First-principles data

HfCuSn [P6<sub>3</sub>mc]
functional: DFT-PBEsol
cell volume V (6 atoms): 107.4 Å³
volume per atom: 17.90 Å³

Hf<sub>3</sub>CoNiSi<sub>3</sub> [Cmc2<sub>1</sub>]
functional: DFT-PBEsol
unit cell volume: 474.2 Å³
number of atoms in the cell: 32

δ-Pd<sub>2</sub>Al<sub>3</sub>
functional: MACE-MPA-0 (machine-learned potential)
volume of the unit cell (5 atoms): 80.91 Å³

TaAu5 [P4/mmm]
functional: DFT-r2SCAN
unit cell volume: 104.9 Å³
number of formula units Z: 1

Sr<sub>3</sub>Rh<sub>8</sub>B<sub>6</sub> [Fmmm]
functional: DFT-r2SCAN
conventional cell volume: 950.0 Å³
number of formula units Z: 4

In<sub>3</sub>AlAs<sub>2</sub>PSb [Amm2]
functional: DFT-r2SCAN
unit cell volume: 446.9 Å³
number of formula units Z: 2

NiZnAs [F-43m]
functional: DFT-r2SCAN
volume of the conventional unit cell (Z = 4): 177.0 Å³

CsCaN3O6 [R3]
functional: MACE-MPA-0 (machine-learned potential)
cell volume V (hexagonal axes): 547.1 Å³
number of atoms in the cell: 33
volume per atom: 16.58 Å³

MnZn<sub>2</sub> [I4<sub>1</sub>/amd]
functional: DFT-r2SCAN
unit cell volume (24 atoms): 333.8 Å³

RbYAl<sub>8</sub> [C2/m]
functional: PET-OMat-S (machine-learned potential)
cell volume: 439.0 Å³
number of atoms in the cell: 20

In<sub>3</sub>GaP<sub>2</sub>As<sub>2</sub> [C2]
functional: DFT-HSE06
remark: doubtful: the cell may not be fully relaxed
conventional cell volume: 825.4 Å³
number of atoms in the cell: 32

In<sub>5</sub>Ga<sub>3</sub>Te<sub>2</sub>Se<sub>4</sub>S<sub>2</sub> [Pm]
functional: r2SCAN+D3(BJ)
cell volume: 454.3 Å³
number of formula units Z: 1

SnSi<sub>3</sub>C<sub>2</sub>Ge<sub>2</sub> [Cm]
functional: PET-OMat-S (machine-learned potential)
unit cell volume: 267.8 Å³
number of formula units Z: 2

NbC [F-43m]
functional: SevenNet-l3i5 (machine-learned potential)
unit cell volume (Z = 4): 114.9 Å³
volume per atom: 14.36 Å³

VWC [I-4m2]
functional: DFT-PBEsol
volume of the unit cell: 139.5 Å³
number of atoms in the cell: 12
volume per atom: 11.62 Å³

VNbO4 [I-4m2]
functional: DFT-PBEsol
unit cell volume (12 atoms): 143.3 Å³

SrSiN<sub>2</sub> [P2<sub>1</sub>/c]
functional: DFT-HSE06
volume of the unit cell: 220.0 Å³
number of atoms in the cell: 16

wurtzite InP [P6<sub>3</sub>mc]
functional: DFT-PBEsol
unit cell volume (Z = 2): 101.0 Å³

K<sub>3</sub>NaMo<sub>2</sub>O<sub>8</sub> [C2/c]
functional: DFT-r2SCAN
volume of the unit cell: 949.2 Å³
number of formula units Z: 4
volume per atom: 16.95 Å³

CoNiAl2 [P21]
functional: PET-OMat-S (machine-learned potential)
unit cell volume: 97.51 Å³
number of atoms in the cell: 8
volume per atom: 12.19 Å³

Re<sub>3</sub>FeB<sub>4</sub> [Pm]
functional: DFT-PBEsol
cell volume V (8 atoms): 75.14 Å³

Rh<sub>5</sub>Zn<sub>4</sub>Si [P4/mmm]
functional: PET-MAD-S 1.6 (machine-learned potential)
unit cell volume: 131.6 Å³
number of formula units Z: 1
volume per atom: 13.16 Å³

CeFe2Al3 [P6/mmm]
functional: PET-OMat-S (machine-learned potential)
volume of the unit cell: 98.34 Å³
number of formula units Z: 1
volume per atom: 16.39 Å³

Hf<sub>2</sub>CuAs<sub>4</sub> [P-4m2]
functional: DFT-PBEsol
volume of the conventional unit cell: 124.2 Å³
number of atoms in the cell: 7

CuAg3Ga2Al2Te8 [C2]
functional: DFT-PBEsol
volume of the conventional unit cell: 929.6 Å³
number of atoms in the cell: 32

Ca3NSb [Pm-3m]
functional: PET-OMAD-S (machine-learned potential)
unit cell volume: 110.7 Å³
number of formula units Z: 1

SrEuBr<sub>2</sub>F<sub>2</sub> [P4mm]
functional: r2SCAN+rVV10
cell volume: 127.4 Å³
number of atoms in the cell: 6

LaCuN [P4<sub>2</sub>/mmc]
functional: BEEF-vdW
unit cell volume (Z = 2): 106.3 Å³

YAuOS [Cmme]
functional: SevenNet-l3i5 (machine-learned potential)
unit-cell volume (Z = 4): 286.6 Å³
volume per atom: 17.91 Å³

stannite SnHgCu₂Te₄
functional: DFT-r2SCAN
volume of the conventional unit cell (16 atoms): 484.0 Å³

YZnSbO [P4/nmm]
functional: MACE-MPA-0 (machine-learned potential)
volume of the unit cell (Z = 2): 162.0 Å³

MoB2 [I41/amd]
functional: DFT-PBEsol
unit-cell volume: 102.9 Å³
number of formula units Z: 4